Computed values

When CdCu₂SiS₂Te₂ in No. 42 is calculated with DFT (PBEsol), the unit cell volume is 727.6 Å³ and the number of atoms in the cell is 32. When B2 AuLu in No. 221 is calculated with DFT (PBE), the conventional cell volume (Z = 1) is 43.83 Å³. We ran PET-OMAD-S (machine-learned potential) on Ag₆CaSi₂ in No. 123 and found that its unit cell volume (Z = 1) is 159.3 Å³. When OsSc₂C₂ in No. 71 is calculated with r2SCAN meta-GGA, the unit cell volume is 118.7 Å³ and the number of atoms in the cell is 10. When GeSb₂Se₄ in No. 160 is calculated with r2SCAN+rVV10, the conventional cell volume (hexagonal axes) is 544.4 Å³ and the number of atoms in the cell is 21. When magnesium sulfate in No. 82 is calculated with HSE06 hybrid DFT, the cell volume is 212.5 Å³ and the number of atoms in the cell is 12. When Ru₂LaKSe₆ in No. 123 is calculated with DFT (PBE), the volume of the conventional unit cell (Z = 1) is 242.2 Å³. When GaNaSiS₄ in No. 23 is calculated with HSEsol, the unit cell volume (Z = 2) is 317.4 Å³. When Pb₂Tl₂Se₃ in No. 166 is calculated with r2SCAN+rVV10, the unit cell volume (hexagonal axes, Z = 3) is 639.4 Å³ and the volume per atom is 30.45 Å³. When Ti2Be2Ga in P4/mbm is calculated with r2SCAN meta-GGA, the cell volume (10 atoms) is 128.9 Å³. We ran DFT (PBE) on potassium tetrafluoroborate in No. 216 and found that its unit-cell volume (24 atoms) is 404.6 Å³. When hexagonal Laves phase Cr₂Ta is calculated with DFT (PBE), the unit cell volume (Z = 4) is 166.6 Å³. When CoErGe₃ in No. 65 is calculated with DFT (PBE), the unit-cell volume is 360.6 Å³, the number of formula units Z is 4 and the volume per atom is 18.03 Å³. When YLaSeS in No. 8 is calculated with PET-MAD-S 1.6 (machine-learned potential), the cell volume is 198.5 Å³, the number of atoms in the cell is 8 and the volume per atom is 24.82 Å³. When C₁₀H₁₀AgN₂S₈ in No. 2 is calculated with rVV10, the cell volume (Z = 2) is 812.4 Å³. We ran PET-OMat-S+D3(BJ) (machine-learned potential) on pseudobrookite-type magnesium dititanate and found that its conventional cell volume is 366.6 Å³ and its number of formula units Z is 4.